Computed values

Task: estimate the PBE+U result for FeLiSi2O6 pyroxene (C2/c).
Answer: magnetic moment 0.00 μB/formula unit

Task: estimate the optB88-vdW result for LaNiO3 (R-3c).
Answer: total spin moment 0.26 μB/formula unit

Q: What does hybrid DFT (HSE06) give for CaInGaO4 (Pnma)?
A: The total spin moment is 0.00 μB per formula unit.

Q: What does r2SCAN+rVV10 give for NaYP2S6 (C2)?
A: The net moment is 0.00 μB/formula unit.

Q: What does DFT (r2SCAN) give for Cu2ZrSe3 (C2/m)?
A: The magnetic moment is 0.00 μB/formula unit.

Task: estimate the DFT (r2SCAN) result for monoclinic MnSrNaF6 (C2/c) (remark: another spin order may be lower).
Answer: net magnetic moment 4.00 μB per formula unit

Q: What does DFT (r2SCAN) give for orthorhombic Li7B2 (Pmmn)?
A: The net moment per formula unit is 0.00 μB.

Q: What does DFT (r2SCAN) give for Cs4B5C25 (Amm2)?
A: The magnetic moment is 0.00 μB/formula unit.

Task: estimate the DFT (PBE) result for rhombohedral PdNiO2 (R-3m).
Answer: total spin moment 0.00 μB/formula unit

Task: estimate the r2SCANh result for Sr2GaNbO6 (I4/m).
Answer: magnetic moment 0.00 μB per formula unit

Q: What does DFT (PBEsol) give for hexagonal Ni4CoAc (P-6m2)?
A: The magnetic moment per formula unit is 2.69 μB.

Task: estimate the DFT (r2SCAN) result for hexagonal table salt (NaCl) (P6_3/mmc).
Answer: net magnetisation per formula unit 0.00 μB

Q: What does r2SCAN+rVV10 give for orthorhombic NiMg2P2 (Cmmm)?
A: The net magnetic moment is 0.00 μB per formula unit.

Q: What does r2SCAN+U give for monoclinic CrMnLi2O4 (C2/c)?
A: The magnetic moment per formula unit is 0.00 μB.

Q: What does hybrid DFT (HSE06) give for tetragonal CoMnRhTi3 (I4/mmm) (remark: another spin order may be lower)?
A: The net magnetic moment is 1.01 μB/formula unit.

Task: estimate the DFT (r2SCAN) result for triclinic MoLi2Te3 (P1).
Answer: total spin moment 0.00 μB/formula unit